UOs2Si2 (space group I4/mmm) / DFT (r2SCAN) / states at Fermi level with spin-orbit coupling: 0.66 per eV per atom
Y2Au2Zn15 (space group R-3m) / DFT (r2SCAN) / energy of formation: -0.32 eV/atom
Mg8IrSn2 (space group Immm), 119Sn Mössbauer spectrum / DFT (r2SCAN) / isomer shift against CaSnO3 or SnO2 (Sn): 1.95 mm/s / quadrupole splitting (Sn): -0.28 mm/s / field gradient Vzz (Sn): 3.05 ×10²¹ V/m² / field gradient's asymmetry (Sn): 0.84
Co2NiAl5 (space group R-3m) / MACE-MPA-0 (machine-learned potential) / energy of formation: 0.00 eV/atom
IrP3O9 (space group P-1), O vacancy, lattice site 2i, frac. coords [0.33, 0.88, 0.07] / r2SCAN with HSE06 band edges (remark: further charges may be stable) / zero phonon line (hole capture at charge -1): 3.10 eV / relaxation energy (hole capture at charge -1): 1.62 eV / mean phonon energy (hole capture at charge -1): 59 meV / lower bound on the Huang Rhys factor (hole capture at charge -1): 27.4 / classical barrier to nonradiative capture (hole capture at charge -1): 0.34 eV / emission peak if radiative (hole capture at charge -1): 1.48 eV
ordered Cd0.8Zn0.2Te (space group R3m), Mn-on-Zn substitution / r2SCAN+rVV10 with HSE06 band edges / unpaired electrons (charge 0): 5
Ba2ErCl7 (space group P2_1/c) / r2SCAN+rVV10 and r2SCAN / electron Frohlich coupling: 10.9 / mean longitudinal polar phonon: 25 meV
Ga6AlSb3As4 (space group Imm2) / vdW-DF (remark: doubtful: it includes the strain energy of another functional's geometry) / energy of formation: -0.25 eV/atom